Simulation summary

Q: What does DFT (r2SCAN) give for CaAu2Ga4 (Pnma, #62)?
A: The energy above the convex hull is 12 meV per atom, the atomization energy per atom is 3.36 eV atom⁻¹, the density of states at the Fermi energy is 0.30 per eV per atom, the bare electronic specific heat coefficient γ is 4.90 mJ/(mol K²), the D_calc is 9.03 g cm⁻³ and the ΔE_f with SOC is -0.485 eV atom⁻¹.

Q: What does DFT (r2SCAN) give for MgTiCuIn (P4mm, #99)?
A: The energy above the convex hull is 42 meV per atom, the atomization energy per atom is 3.32 eV atom⁻¹, the density of states at the Fermi energy is 0.41 per eV per atom, the bare electronic specific heat coefficient γ is 3.88 mJ/(mol K²) and the D_calc is 5.90 g cm⁻³.

Task: estimate the DFT (r2SCAN) result for LaVSi (P4/nmm, #129).
Answer: energy above the convex hull 124 meV per atom, atomization energy per atom 4.92 eV atom⁻¹, density of states at the Fermi energy 0.63 per eV per atom, bare electronic specific heat coefficient γ 4.47 mJ/(mol K²) and D_calc 5.53 g cm⁻³

Task: estimate the DFT (r2SCAN) result for AgAl3 (P2/c, #13).
Answer: energy above the convex hull 50 meV per atom, atomization energy per atom 3.38 eV atom⁻¹, density of states at the Fermi energy 0.34 per eV per atom, bare electronic specific heat coefficient γ 3.20 mJ/(mol K²) and D_calc 4.79 g cm⁻³

Task: estimate the DFT (r2SCAN) result for Nb3FeRu2 (Cmmm).
Answer: energy above the convex hull 55 meV per atom, atomization energy per atom 6.28 eV atom⁻¹, density of states at the Fermi energy 0.55 per eV per atom, bare electronic specific heat coefficient γ 7.80 mJ/(mol K²) and D_calc 9.61 g cm⁻³

Task: estimate the DFT (r2SCAN) result for Pd2CuZn3 (P-3m1, #164).
Answer: energy above the convex hull 23 meV per atom, atomization energy per atom 3.16 eV atom⁻¹, density of states at the Fermi energy 0.29 per eV per atom, bare electronic specific heat coefficient γ 4.08 mJ/(mol K²) and D_calc 9.67 g cm⁻³

Task: estimate the DFT (r2SCAN) result for Ba2Al2Ge3 (C2/m, #12).
Answer: energy above the convex hull 43 meV per atom, atomization energy per atom 3.80 eV atom⁻¹, density of states at the Fermi energy 0.39 per eV per atom, bare electronic specific heat coefficient γ 6.37 mJ/(mol K²) and D_calc 4.69 g cm⁻³

Q: What does DFT (r2SCAN) give for SrMg3Rh2 (P6/mmm)?
A: The energy above the convex hull is 31 meV per atom, the atomization energy per atom is 3.32 eV atom⁻¹, the density of states at the Fermi energy is 0.40 per eV per atom, the bare electronic specific heat coefficient γ is 5.64 mJ/(mol K²) and the D_calc is 4.87 g cm⁻³.

Q: What does DFT (r2SCAN) give for Mg2Ag7 (Cmcm, #63)?
A: The energy above the convex hull is 14 meV per atom, the atomization energy per atom is 2.71 eV atom⁻¹, the density of states at the Fermi energy is 0.25 per eV per atom, the bare electronic specific heat coefficient γ is 5.22 mJ/(mol K²) and the D_calc is 8.48 g cm⁻³.

Task: estimate the DFT (r2SCAN) result for Ti2VNi2Al5 (P4/mbm, #127).
Answer: energy above the convex hull 91 meV per atom, atomization energy per atom 4.59 eV atom⁻¹, density of states at the Fermi energy 0.60 per eV per atom, bare electronic specific heat coefficient γ 14.2 mJ/(mol K²) and D_calc 4.59 g cm⁻³

Q: What does DFT (r2SCAN) give for SrAu2Zn6 (P4/mmm, #123)?
A: The energy above the convex hull is 72 meV per atom, the atomization energy per atom is 2.24 eV atom⁻¹, the density of states at the Fermi energy is 0.27 per eV per atom, the bare electronic specific heat coefficient γ is 5.76 mJ/(mol K²), the D_calc is 8.94 g cm⁻³ and the ΔE_f with SOC is -0.302 eV atom⁻¹.

Task: estimate the DFT (r2SCAN) result for Ni12AlSn3 (P4/mmm, #123).
Answer: energy above the convex hull 10 meV per atom, atomization energy per atom 4.52 eV atom⁻¹, density of states at the Fermi energy 0.51 per eV per atom, bare electronic specific heat coefficient γ 19.2 mJ/(mol K²), D_calc 9.28 g cm⁻³ and ΔE_f with SOC -0.196 eV atom⁻¹

Q: What does DFT (r2SCAN) give for PtZn2In (P63/mmc)?
A: The energy above the convex hull is 127 meV per atom, the atomization energy per atom is 3.09 eV atom⁻¹, the density of states at the Fermi energy is 0.23 per eV per atom, the bare electronic specific heat coefficient γ is 2.16 mJ/(mol K²), the D_calc is 10.49 g cm⁻³ and the ΔE_f with SOC is -0.319 eV atom⁻¹.

Q: What does r2SCAN+U give for NiRuTeO6 (P-31c, #163)?
A: The energy above the convex hull is 73 meV per atom, the density of states at the Fermi energy is 0.11 per eV per atom, the bare electronic specific heat coefficient γ is 2.43 mJ/(mol K²), the D_calc is 6.43 g cm⁻³ and the ΔE_f with SOC is -1.163 eV atom⁻¹.

Task: estimate the DFT (r2SCAN) result for Y6C2S (C2/m, #12).
Answer: energy above the convex hull 50 meV per atom, atomization energy per atom 5.54 eV atom⁻¹, density of states at the Fermi energy 0.54 per eV per atom, bare electronic specific heat coefficient γ 11.43 mJ/(mol K²) and D_calc 4.51 g cm⁻³

Task: estimate the DFT (r2SCAN) result for Sr2NiGa3Ge4 (P-4m2, #115).
Answer: energy above the convex hull 137 meV per atom, atomization energy per atom 3.58 eV atom⁻¹, density of states at the Fermi energy 0.32 per eV per atom, bare electronic specific heat coefficient γ 7.5 mJ/(mol K²) and D_calc 5.98 g cm⁻³

Task: estimate the r2SCAN+rVV10 result for YAu2Te3 (C2/m, #12).
Answer: energy above the convex hull 95 meV per atom, atomization energy per atom 3.89 eV atom⁻¹, density of states at the Fermi energy 0.40 per eV per atom, bare electronic specific heat coefficient γ 5.64 mJ/(mol K²), D_calc 8.39 g cm⁻³ and ΔE_f with SOC -0.644 eV atom⁻¹

Q: What does DFT (r2SCAN) give for TaNiRh (P63/mmc, #194)?
A: The energy above the convex hull is 41 meV per atom, the atomization energy per atom is 6.45 eV atom⁻¹, the density of states at the Fermi energy is 0.30 per eV per atom, the bare electronic specific heat coefficient γ is 2.16 mJ/(mol K²), the D_calc is 13.73 g cm⁻³ and the ΔE_f with SOC is -0.445 eV atom⁻¹.

Q: What does DFT (r2SCAN) give for NbFeB4 (P6/mmm, #191)?
A: The energy above the convex hull is 121 meV per atom, the atomization energy per atom is 6.35 eV atom⁻¹, the density of states at the Fermi energy is 0.28 per eV per atom, the bare electronic specific heat coefficient γ is 4.02 mJ/(mol K²) and the D_calc is 6.34 g cm⁻³.

Q: What does DFT (r2SCAN) give for LaPdIn (P-62m, #189)?
A: The energy above the convex hull is 0.0 meV per atom, the atomization energy per atom is 4.36 eV atom⁻¹, the density of states at the Fermi energy is 0.91 per eV per atom, the bare electronic specific heat coefficient γ is 6.45 mJ/(mol K²) and the D_calc is 8.23 g cm⁻³.

Task: estimate the r2SCAN+rVV10 result for Cs2Pd2NpSe4 (C2/m, #12).
Answer: energy above the convex hull 74 meV per atom, atomization energy per atom 4.06 eV atom⁻¹, density of states at the Fermi energy 0.36 per eV per atom, bare electronic specific heat coefficient γ 7.65 mJ/(mol K²), D_calc 6.70 g cm⁻³ and ΔE_f with SOC -1.137 eV atom⁻¹

Task: estimate the r2SCAN+rVV10 result for CuNiTe (C2/m, #12).
Answer: energy above the convex hull 76 meV per atom, atomization energy per atom 3.91 eV atom⁻¹, density of states at the Fermi energy 0.59 per eV per atom, bare electronic specific heat coefficient γ 4.17 mJ/(mol K²), D_calc 7.90 g cm⁻³ and ΔE_f with SOC -0.057 eV atom⁻¹

Task: estimate the DFT (r2SCAN) result for Ti2Nb5Mo (I4/mmm, #139).
Answer: energy above the convex hull 48 meV per atom, atomization energy per atom 5.88 eV atom⁻¹, density of states at the Fermi energy 1.39 per eV per atom, bare electronic specific heat coefficient γ 26.16 mJ/(mol K²) and D_calc 7.80 g cm⁻³

Q: What does DFT (r2SCAN) give for LiPuBi (P63/mmc)?
A: The energy above the convex hull is 0.0 meV per atom, the atomization energy per atom is 3.07 eV atom⁻¹, the density of states at the Fermi energy is 1.01 per eV per atom, the bare electronic specific heat coefficient γ is 7.14 mJ/(mol K²), the D_calc is 10.09 g cm⁻³ and the ΔE_f with SOC is -0.646 eV atom⁻¹.